Crystal, Symmetry, System, Functional, Result
TiCrH3, R3m, -, DFT (r2SCAN), cell volume per atom 8.1 A^3/atom
rock-salt HfC, Fm-3m, +1% biaxial strain parallel to (110), DFT (r2SCAN), electronic DOS in a window of about ±0.2 eV centered on the Fermi energy 0.123 states/eV per atom; isotropically averaged Drude plasma energy 3.667 eV; ρ × λ (directional average) 28.13 10⁻¹⁶ Ω m²; energy difference ΔE with respect to the unstrained lattice 4.359 meV atom⁻¹; mean in-plane normal stress in the tension-positive convention 5.477 GPa